Simulation summary

formula; space group; system; theory; remark; result
TaNbW6; P4/mmm; -; PET-MAD-S 1.6 (machine-learned potential); -; "C44 106.7 GPa; isotropic Poisson ratio (VRH) 0.283; polycrystalline longitudinal sound velocity 4.460 km/s; transverse wave speed c_T in a polycrystalline solid 2.454 km/s; Debye characteristic temperature from elastic data 320.5 K"
Ac2SeH4; #166; lattice parameters set to Ac2SH4 values; SevenNet-0 (machine-learned potential); -; "C44 15.52 GPa; isotropic Poisson ratio (VRH) 0.394; polycrystalline longitudinal sound velocity 3.655 km/s; transverse wave speed c_T in a polycrystalline solid 1.531 km/s; Debye characteristic temperature from elastic data 201.0 K"
niobium tungsten oxide (Nb3WO6); #146; -; PET-MAD-S 1.6 (machine-learned potential); doubtful: the cell is unstable against strain in DFT; "C44 144.9 GPa; isotropic Poisson ratio (VRH) 0.328; polycrystalline longitudinal sound velocity 6.507 km/s; transverse wave speed c_T in a polycrystalline solid 3.290 km/s; Debye characteristic temperature from elastic data 488.1 K"
CsMg4P2As; #123; -; SevenNet-0+D3(BJ) (machine-learned potential); -; "C44 8.56 GPa; isotropic Poisson ratio (VRH) 0.213; polycrystalline longitudinal sound velocity 3.712 km/s; transverse wave speed c_T in a polycrystalline solid 2.241 km/s; Debye characteristic temperature from elastic data 252.8 K"
Fe3Pt2Ni5 intermetallic; #156; -; EAM (force field); -; "C44 44.67 GPa; isotropic Poisson ratio (VRH) 0.361; polycrystalline longitudinal sound velocity 4.296 km/s; transverse wave speed c_T in a polycrystalline solid 2.004 km/s; Debye characteristic temperature from elastic data 295.8 K"
Cs3K3Bi2 intermetallic; #156; -; PET-OMAD-S (machine-learned potential); -; "C44 4.19 GPa; isotropic Poisson ratio (VRH) 0.273; polycrystalline longitudinal sound velocity 2.041 km/s; transverse wave speed c_T in a polycrystalline solid 1.141 km/s; Debye characteristic temperature from elastic data 103.1 K"
hafnium molybdenum selenide (HfMoSe4); #164; -; rVV10; -; "C44 16.10 GPa; isotropic Poisson ratio (VRH) 0.228"
BSi2As; #122; -; PBEsol; -; "C44 102.4 GPa; isotropic Poisson ratio (VRH) 0.200; Vickers hardness (empirical model) 12.61 GPa; polycrystalline longitudinal sound velocity 7.806 km/s; transverse wave speed c_T in a polycrystalline solid 4.779 km/s; Debye characteristic temperature from elastic data 622.0 K"
W2TiSi2C5; #156; -; PET-MAD-S 1.6 (machine-learned potential); -; "C44 65.86 GPa; isotropic Poisson ratio (VRH) 0.313; polycrystalline longitudinal sound velocity 6.560 km/s; transverse wave speed c_T in a polycrystalline solid 3.421 km/s; Debye characteristic temperature from elastic data 500.1 K"
InGa3As3Sb; P3m1; -; LDA; -; "C44 28.79 GPa; isotropic Poisson ratio (VRH) 0.272; Vickers hardness (empirical model) 5.142 GPa; polycrystalline longitudinal sound velocity 4.418 km/s; transverse wave speed c_T in a polycrystalline solid 2.471 km/s; Debye characteristic temperature from elastic data 280.2 K"
Zr3Ag2PdAl3 intermetallic; #189; -; SevenNet-l3i5 (machine-learned potential); -; "C44 37.02 GPa; isotropic Poisson ratio (VRH) 0.390; polycrystalline longitudinal sound velocity 4.774 km/s; transverse wave speed c_T in a polycrystalline solid 2.029 km/s; Debye characteristic temperature from elastic data 257.8 K"
scandium titanium tin nitride (ScTiSnN); #186; -; MACE-MPA-0 (machine-learned potential); -; "C44 73.16 GPa; isotropic Poisson ratio (VRH) 0.224; polycrystalline longitudinal sound velocity 5.851 km/s; transverse wave speed c_T in a polycrystalline solid 3.491 km/s; Debye characteristic temperature from elastic data 459.8 K"
InGaSe2; P42/m; -; PBEsol; -; "C44 -1.15 GPa; median of the optical transition energies 3.715 eV"
Al3B2P4Sb; #160; -; MACE-MPA-0 (machine-learned potential); -; "C44 24.33 GPa; isotropic Poisson ratio (VRH) 0.370; Vickers hardness (empirical model) 3.504 GPa; polycrystalline longitudinal sound velocity 5.927 km/s; transverse wave speed c_T in a polycrystalline solid 2.696 km/s; Debye characteristic temperature from elastic data 344.5 K"
PbGe2Si2; #160; -; PET-OMAD-S (machine-learned potential); -; "C44 24.10 GPa; isotropic Poisson ratio (VRH) 0.295; polycrystalline longitudinal sound velocity 4.189 km/s; transverse wave speed c_T in a polycrystalline solid 2.259 km/s; Debye characteristic temperature from elastic data 257.8 K"
Ru2Co2Ag; I4mm; -; PET-OMat-S (machine-learned potential); -; "C44 97.99 GPa; isotropic Poisson ratio (VRH) 0.288; polycrystalline longitudinal sound velocity 5.149 km/s; transverse wave speed c_T in a polycrystalline solid 2.809 km/s; Debye characteristic temperature from elastic data 393.5 K"
Sc2Zr2Cd; I4/mmm; -; MACE-MPA-0 (machine-learned potential); -; "C44 53.51 GPa; isotropic Poisson ratio (VRH) 0.285; polycrystalline longitudinal sound velocity 4.495 km/s; transverse wave speed c_T in a polycrystalline solid 2.466 km/s; Debye characteristic temperature from elastic data 287.8 K"
In3GaS3Se3; #146; -; PBEsol; -; "C44 14.90 GPa; isotropic Poisson ratio (VRH) 0.373; polycrystalline longitudinal sound velocity 4.274 km/s; transverse wave speed c_T in a polycrystalline solid 1.921 km/s; Debye characteristic temperature from elastic data 228.0 K"
TiNi2Pt intermetallic; #123; -; SevenNet-0 (machine-learned potential); -; "C44 54.81 GPa; isotropic Poisson ratio (VRH) 0.362; polycrystalline longitudinal sound velocity 4.688 km/s; transverse wave speed c_T in a polycrystalline solid 2.179 km/s; Debye characteristic temperature from elastic data 310.1 K"
Y2GaSi2; P4/mbm; -; HSE06; -; "C44 79.82 GPa; isotropic Poisson ratio (VRH) 0.213; polycrystalline longitudinal sound velocity 5.486 km/s; transverse wave speed c_T in a polycrystalline solid 3.315 km/s; Debye characteristic temperature from elastic data 399.1 K"
CaRh2GaSi; I4mm; -; PET-OMat-S (machine-learned potential); -; "C44 49.72 GPa; isotropic Poisson ratio (VRH) 0.281; polycrystalline longitudinal sound velocity 5.103 km/s; transverse wave speed c_T in a polycrystalline solid 2.819 km/s; Debye characteristic temperature from elastic data 358.1 K"
cadmium gallium tin arsenide (CdGa2SnAs4); #121; -; PBEsol; -; "C44 40.88 GPa; isotropic Poisson ratio (VRH) 0.281; polycrystalline longitudinal sound velocity 4.311 km/s; transverse wave speed c_T in a polycrystalline solid 2.379 km/s; Debye characteristic temperature from elastic data 269.2 K"
Cs2OsO4; I-42m; -; r²SCAN; -; "C44 1.78 GPa; isotropic Poisson ratio (VRH) 0.410; polycrystalline longitudinal sound velocity 2.079 km/s; transverse wave speed c_T in a polycrystalline solid 0.811 km/s; Debye characteristic temperature from elastic data 89.43 K"
titanium indium tin carbide (Ti4InSnC2); #187; -; PET-OMAD-S (machine-learned potential); -; "C44 85.07 GPa; isotropic Poisson ratio (VRH) 0.226; polycrystalline longitudinal sound velocity 6.225 km/s; transverse wave speed c_T in a polycrystalline solid 3.702 km/s; Debye characteristic temperature from elastic data 499.3 K"
Sn5SSe4; I4/mmm; -; SevenNet-l3i5 (machine-learned potential); -; "C44 10.71 GPa; isotropic Poisson ratio (VRH) 0.317; polycrystalline longitudinal sound velocity 3.672 km/s; transverse wave speed c_T in a polycrystalline solid 1.899 km/s; Debye characteristic temperature from elastic data 210.4 K"
BaSe2S; P-421m; -; MACE-MPA-0 (machine-learned potential); -; "C44 12.38 GPa; isotropic Poisson ratio (VRH) 0.358"
BaLaPt2Zn2; P-3m1; -; r²SCAN; -; "C44 16.67 GPa; isotropic Poisson ratio (VRH) 0.410; polycrystalline longitudinal sound velocity 3.063 km/s; transverse wave speed c_T in a polycrystalline solid 1.199 km/s; Debye characteristic temperature from elastic data 139.6 K"
Zn4Hg3Se3Te4; #160; -; PET-OMAD-S (machine-learned potential); -; "C44 15.82 GPa; isotropic Poisson ratio (VRH) 0.341; polycrystalline longitudinal sound velocity 3.222 km/s; transverse wave speed c_T in a polycrystalline solid 1.583 km/s; Debye characteristic temperature from elastic data 173.8 K"
CaIrGa3 intermetallic; #107; -; PET-OMat-S (machine-learned potential); -; "C44 18.74 GPa; isotropic Poisson ratio (VRH) 0.385; polycrystalline longitudinal sound velocity 3.370 km/s; transverse wave speed c_T in a polycrystalline solid 1.460 km/s; Debye characteristic temperature from elastic data 180.8 K"
manganese aluminum tin oxide (MnAl2SnO6); #146; -; r²SCAN; -; "C44 92.08 GPa; largest local magnetic moment (spin contribution) 4.314 μB; isotropic Poisson ratio (VRH) 0.276; polycrystalline longitudinal sound velocity 7.902 km/s; transverse wave speed c_T in a polycrystalline solid 4.399 km/s; Debye characteristic temperature from elastic data 678.0 K"
Cr2FeNi3 intermetallic; #123; -; PBEsol; -; "C44 166.4 GPa; isotropic Poisson ratio (VRH) 0.293; polycrystalline longitudinal sound velocity 6.773 km/s; transverse wave speed c_T in a polycrystalline solid 3.664 km/s; Debye characteristic temperature from elastic data 553.1 K"
BaGa2As2; R-3m; -; PET-OMat-S (machine-learned potential); -; "C44 37.30 GPa; isotropic Poisson ratio (VRH) 0.219; polycrystalline longitudinal sound velocity 4.154 km/s; transverse wave speed c_T in a polycrystalline solid 2.492 km/s; Debye characteristic temperature from elastic data 273.7 K"